compound & symmetry & functional & cohesive energy E$_{c}$ including the spin-orbit interaction [eV atom⁻¹] \\
\hline
HfMnIrAl & I-4m2 & DFT (r2SCAN) & 5.53 \\
Mg$_{3}$HfZr$_{2}$N$_{6}$ & C2/m, No. 12 & DFT (r2SCAN) & 5.88 \\
RbKHfS$_{3}$ & C2/c, No. 15 & r2SCAN+rVV10 & 4.58 \\
LiMgIrCl$_{6}$ & P$\bar{3}$1c, No. 163 & DFT (r2SCAN) & 3.40 \\
Na$_{3}$Sc$_{3}$HfO$_{8}$ & R$\bar{3}$m, No. 166 & DFT (r2SCAN) & 6.15 \\
Rb2WF8 & Imm2 & DFT (r2SCAN) & 4.48 \\
Ca$_{3}$La$_{2}$Pt$_{2}$ & C2/m, No. 12 & DFT (r2SCAN) & 4.16 \\
LiTaRuSi & F$\bar{4}$3m, No. 216 & DFT (r2SCAN) & 5.50 \\
CuIrS2 & P1 & DFT (r2SCAN) & 4.38 \\
Cu$_{3}$TaS$_{4}$ & Pmn2$_{1}$, No. 31 & DFT (r2SCAN) & 4.52 \\